| Formula | Space group | Case | Method | Remark | Volume [Å³ per atom] |
|---|---|---|---|---|---|
| monoclinic Ta₂PdS₄Se₂ | C2/m, no. 12 | - | BEEF-vdW | - | 22.4 |
| TiTaNi2Al4 | Pmm2 | - | r2SCAN | - | 14.3 |
| orthorhombic HfGeAs₂ | Pmm2, no. 25 | - | r²SCAN+rVV10 | - | 19.2 |
| CsTlRuCl6 | P312 | - | r²SCAN+rVV10 | - | 32.4 |
| orthorhombic Al₄Cu₂Ag | Cmmm, no. 65 | - | PBEsol | - | 15.1 |
| monoclinic AlBeAgTe₃ | Cm, no. 8 | - | r²SCAN+rVV10 | - | 27.4 |
| monoclinic Hf₂Se₅ | P2₁/m, no. 11 | - | r²SCAN+rVV10 | - | 24.4 |
| orthorhombic RhCa₅ | Pnma, no. 62 | - | r2SCAN | - | 34.4 |
| orthorhombic InAsO₃ | Pnma, no. 62 | - | r2SCAN | - | 12.5 |
| Pb3MgSe4 | P4/mmm | - | MS-B86bl | - | 27.8 |
| Tl2TeCl4IBr | I4 | - | PBEsol | - | 30.6 |
| tetragonal Ru₄MoTi₅ | P4/mmm, no. 123 | - | r2SCAN | - | 14.7 |
| orthorhombic Ni₅Mo | Cmmm, no. 65 | - | r2SCAN | - | 11.2 |
| Pt3Ni4Cu | I4/mmm | at 5 GPa | r2SCAN | doubtful | 12.4 |
| cubic Sr₃B₂N₄ | Pm-3m, no. 221 | - | r²SCAN+rVV10 | - | 16.3 |
| orthorhombic EuRb₂I₄ | Pbam, no. 55 | - | r²SCAN+rVV10 | - | 46.4 |